First-principles data

compound, symmetry, case, observed, functional, remark, result
InPb2SnTe4, #166, -, -, PBE, -, net moment 0.00 μB/atom
I8PdPt, #65, -, -, rev-vdW-DF2, -, net moment 0.00 μB/atom
B2NP, #156, -, -, PBEsol, doubtful, thermal expansion coefficient along the c axis at 300 K 1.355 10⁻⁶/K
ordered AlAs0.75Sb0.25, #25, -, -, HSE06, -, calculated band gap 1.54 eV
ordered PtS0.25Se0.25Te1.5, #6, -, -, r²SCAN+rVV10, -, density of states within about 0.4 eV of the Fermi level 0.349 states/eV per atom
cuprite cuprous oxide, -, (001)-plane biaxial strain: -0.5%, unstrained Cu2O (Pn-3m): band gap = 2.0 eV (0 K), HSEsol, -, calculated band gap 2.07 eV
MgMn4Se5, #82, -, -, "r²SCAN+rVV10, by a search for non-collinear orders", -, net moment with spins free to turn 0.00 μB per formula unit
BCSc(11-20) slab, #194, film 4.4 angstroms in thickness, -, LDA, -, density of states within about 0.2 eV of the Fermi level 0.500 states/eV per atom
MoS4Sn, #12, "free-standing 2D crystal, thickness of 2 layers", -, PBE+D3(BJ), -, cleavage energy 0.44 J/m2
CuGe2Zr(112) slab, #129, -, -, r2SCAN, "on (112), with the saddle 0.33 eV below the gas", barrier to splitting gaseous NH3 in r2SCAN 0.00 eV
ordered K0.5Na0.5MnP, #129, -, -, r2SCAN, -, volume 20.8 Å³/atom
RbNa2Mn3P3, P4/nmm, -, -, r2SCAN, -, energy of formation -0.67 eV/atom